Simulation summary

| crystal | symmetry | theory | result |
|---|---|---|---|
| lithium chromium hafnium selenide (LiCrHfSe4) | P2/m | r2SCAN meta-GGA | EFG V_zz (Li) 0.009 ×10²¹ V/m²; asymmetry parameter of the electric field gradient at Li 0.54; modulus of the lithium nuclear quadrupole coupling e²Qq/h 0.0087 MHz; max. NQR freq. (Li) 0.0045 MHz; EFG V_zz (Cr) 1.15 ×10²¹ V/m²; asymmetry parameter of the electric field gradient at Cr 0.78 |
| barium gold gallium germanide (Ba2Au3Ga4Ge) | P-4m2 | r2SCAN meta-GGA | EFG V_zz (Ba) -3.33 ×10²¹ V/m²; asymmetry parameter of the electric field gradient at Ba 0.95; modulus of the barium nuclear quadrupole coupling e²Qq/h 19.0 MHz; max. NQR freq. (Ba) 10.8 MHz; EFG V_zz (Ge) -12.6 ×10²¹ V/m²; asymmetry parameter of the electric field gradient at Ge 0.00 |
| MnCu6Zn2 | C2/m | r2SCAN meta-GGA | EFG V_zz (Mn) 0.61 ×10²¹ V/m²; asymmetry parameter of the electric field gradient at Mn 0.54; modulus of the manganese nuclear quadrupole coupling e²Qq/h 4.88 MHz; max. NQR freq. (Mn) 1.39 MHz; EFG V_zz (Zn) 0.41 ×10²¹ V/m²; asymmetry parameter of the electric field gradient at Zn 1 |
| C12H24Cl2CuMn2N4O8 | P-1 | r²SCAN+rVV10 | EFG V_zz (Cu) -5.56 ×10²¹ V/m²; asymmetry parameter of the electric field gradient at Cu 0.13; modulus of the copper nuclear quadrupole coupling e²Qq/h 29.6 MHz; max. NQR freq. (Cu) 14.8 MHz; EFG V_zz (Mn) 5.21 ×10²¹ V/m²; asymmetry parameter of the electric field gradient at Mn 0.05 |
| Cu-Au-Zn compound Cu3Au3Zn | P63/m | r2SCAN meta-GGA | EFG V_zz (Cu) -1.23 ×10²¹ V/m²; asymmetry parameter of the electric field gradient at Cu 0.99; modulus of the copper nuclear quadrupole coupling e²Qq/h 6.52 MHz; max. NQR freq. (Cu) 3.75 MHz; EFG V_zz (Zn) -0.75 ×10²¹ V/m²; asymmetry parameter of the electric field gradient at Zn 0.00 |
| Sc3TiN4 | Cmmm | r2SCAN meta-GGA | EFG V_zz (Ti) -0.67 ×10²¹ V/m²; asymmetry parameter of the electric field gradient at Ti 0.64; modulus of the titanium nuclear quadrupole coupling e²Qq/h 4.03 MHz; max. NQR freq. (Ti) 0.825 MHz |
| Mo-Mn compound MoMn2 | P63/mmc | r2SCAN meta-GGA | EFG V_zz (Mo) 4.43 ×10²¹ V/m²; asymmetry parameter of the electric field gradient at Mo 0.64; modulus of the molybdenum nuclear quadrupole coupling e²Qq/h 2.36 MHz; max. NQR freq. (Mo) 0.662 MHz |
| Sc-Mg-Pt compound ScMg3Pt3 | Cmmm | r2SCAN meta-GGA | EFG V_zz (Sc) -4.46 ×10²¹ V/m²; asymmetry parameter of the electric field gradient at Sc 0.63; modulus of the scandium nuclear quadrupole coupling e²Qq/h 23.7 MHz; max. NQR freq. (Sc) 4.87 MHz |
| Ni-Pd-Zn compound Ni2Pd4Zn | C2/m | r2SCAN meta-GGA | EFG V_zz (Ni) -5.31 ×10²¹ V/m²; asymmetry parameter of the electric field gradient at Ni 0.64; modulus of the nickel nuclear quadrupole coupling e²Qq/h 20.8 MHz; max. NQR freq. (Ni) 11.1 MHz; EFG V_zz (Zn) 1.47 ×10²¹ V/m²; asymmetry parameter of the electric field gradient at Zn 0.59 |
| Ca2Rh4Sn3Sb | P-4m2 | r2SCAN meta-GGA | EFG V_zz (Ca) 0.52 ×10²¹ V/m²; asymmetry parameter of the electric field gradient at Ca 0.68; modulus of the calcium nuclear quadrupole coupling e²Qq/h 0.517 MHz; max. NQR freq. (Ca) 0.105 MHz; EFG V_zz (Sb) -13.2 ×10²¹ V/m²; asymmetry parameter of the electric field gradient at Sb 0.00 |
| yttrium molybdenum germanide (YMoGe) | Pnma | r2SCAN meta-GGA | EFG V_zz (Y) 2.54 ×10²¹ V/m²; asymmetry parameter of the electric field gradient at Y 0.71; EFG V_zz (Mo) 5.38 ×10²¹ V/m²; asymmetry parameter of the electric field gradient at Mo 0.95; modulus of the molybdenum nuclear quadrupole coupling e²Qq/h 2.86 MHz; max. NQR freq. (Mo) 0.764 MHz |
| RbK3S2O8 | P-3m1 | r2SCAN meta-GGA | EFG V_zz (Rb) -7.73 ×10²¹ V/m²; asymmetry parameter of the electric field gradient at Rb 0.00; modulus of the rubidium nuclear quadrupole coupling e²Qq/h 24.9 MHz; max. NQR freq. (Rb) 12.5 MHz; EFG V_zz (S) -0.87 ×10²¹ V/m²; asymmetry parameter of the electric field gradient at S 0.00 |
| SrLaAgS3 | Pnma | r2SCAN meta-GGA | EFG V_zz (Ag) 2.96 ×10²¹ V/m²; asymmetry parameter of the electric field gradient at Ag 0.26; EFG V_zz (Sr) -2.01 ×10²¹ V/m²; asymmetry parameter of the electric field gradient at Sr 0.87; modulus of the strontium nuclear quadrupole coupling e²Qq/h 14.8 MHz; max. NQR freq. (Sr) 2.31 MHz |
| rubidium lutetium oxide (RbLuO2) | R-3m | r2SCAN meta-GGA | EFG V_zz (Rb) -14.2 ×10²¹ V/m²; asymmetry parameter of the electric field gradient at Rb 0.00; modulus of the rubidium nuclear quadrupole coupling e²Qq/h 45.8 MHz; max. NQR freq. (Rb) 22.9 MHz; EFG V_zz (Lu) 19.1 ×10²¹ V/m²; asymmetry parameter of the electric field gradient at Lu 0.00 |
| AgTaS3 | Cmcm | r2SCAN meta-GGA | EFG V_zz (Ag) -15.9 ×10²¹ V/m²; asymmetry parameter of the electric field gradient at Ag 0.22; EFG V_zz (Ta) 8.39 ×10²¹ V/m²; asymmetry parameter of the electric field gradient at Ta 0.57; modulus of the tantalum nuclear quadrupole coupling e²Qq/h 643 MHz; max. NQR freq. (Ta) 133 MHz |
| potassium cadmium chromium chloride (KCdCrCl6) | P-31c | r²SCAN+U+rVV10 | EFG V_zz (K) -0.88 ×10²¹ V/m²; asymmetry parameter of the electric field gradient at K 0.00; modulus of the potassium nuclear quadrupole coupling e²Qq/h 1.28 MHz; max. NQR freq. (K) 0.642 MHz; EFG V_zz (Cd) 2.50 ×10²¹ V/m²; asymmetry parameter of the electric field gradient at Cd 0.00 |